Task: estimate the DFT (r2SCAN) result for YTiGe (#129).
Answer: largest atomic magnetic moment 0.75 μ_B, magnetic polarization J 0.09 T, magnitude of the spin polarization at the Fermi level 35 % and energy advantage of parallel spin alignment over the best alternative arrangement 38 meV per magnetic atom

Q: What does DFT (r2SCAN) give for Sr₂FeTiO₆ (#123)?
A: The largest atomic magnetic moment is 3.15 μ_B, the magnetic polarization J is 0.39 T, the magnitude of the spin polarization at the Fermi level is 55 % and the energy advantage of parallel spin alignment over the best alternative arrangement is 12 meV per magnetic atom.

Q: What does r2SCAN+rVV10 give for VN₂Cl₂ (#71)?
A: The largest atomic magnetic moment is 1.83 μ_B, the magnetic polarization J is 0.00 T and the energy advantage of parallel spin alignment over the best alternative arrangement is -130.2 meV per magnetic atom.

Task: estimate the DFT (r2SCAN) result for LaRu₃Be₂ (#191).
Answer: largest atomic magnetic moment 0.81 μ_B, magnetic polarization J 0.00 T, magnitude of the spin polarization at the Fermi level 0.0 % and energy advantage of parallel spin alignment over the best alternative arrangement -1 meV per magnetic atom

Task: estimate the DFT (r2SCAN) result for Cs₄Ag₂F₁₁ (#99) (remark: the magnetic order is undecided).
Answer: largest atomic magnetic moment 0.43 μ_B, magnetic polarization J 0.03 T and energy advantage of parallel spin alignment over the best alternative arrangement 0.0 meV per magnetic atom

Q: What does DFT (r2SCAN) give for La₂Cm₄O₉ (#157)?
A: The largest atomic magnetic moment is 6.35 μ_B, the magnetic polarization J is 0.00 T and the energy advantage of parallel spin alignment over the best alternative arrangement is -18 meV per magnetic atom.

Q: What does DFT-PBE give for Zn₃Mn₅O₈ (#5)?
A: The largest atomic magnetic moment is 3.76 μ_B, the magnetic polarization J is 0.29 T, the magnitude of the spin polarization at the Fermi level is 83 % and the energy advantage of parallel spin alignment over the best alternative arrangement is -254 meV per magnetic atom.

Q: What does DFT (r2SCAN) give for CoO2 (Pbcn)?
A: The largest atomic magnetic moment is 0.45 μ_B, the magnetic polarization J is 0.46 T, the magnitude of the spin polarization at the Fermi level is 100 % and the energy advantage of parallel spin alignment over the best alternative arrangement is 45 meV per magnetic atom.

Q: What does r2SCAN+rVV10 give for MgCrN₂ (#33)?
A: The largest atomic magnetic moment is 1.68 μ_B, the magnetic polarization J is 0.50 T, the magnitude of the spin polarization at the Fermi level is 100 % and the energy advantage of parallel spin alignment over the best alternative arrangement is 46 meV per magnetic atom.

Task: estimate the r2SCAN+rVV10 result for caesium hexachlororuthenate(IV) (#225).
Answer: largest atomic magnetic moment 1.36 μ_B, magnetic polarization J 0.09 T and energy advantage of parallel spin alignment over the best alternative arrangement 1 meV per magnetic atom

Q: What does DFT (r2SCAN) give for Li₅MnN₂ (#191) (remark: the magnetic order is undecided)?
A: The largest atomic magnetic moment is 3.29 μ_B, the magnetic polarization J is 0.00 T, the magnitude of the spin polarization at the Fermi level is 0.0 % and the energy advantage of parallel spin alignment over the best alternative arrangement is -0.5 meV per magnetic atom.

Task: estimate the DFT (r2SCAN) result for Cs₂Rh₂F₁₃ (#2).
Answer: largest atomic magnetic moment 1.02 μ_B, magnetic polarization J 0.00 T and energy advantage of parallel spin alignment over the best alternative arrangement -1 meV per magnetic atom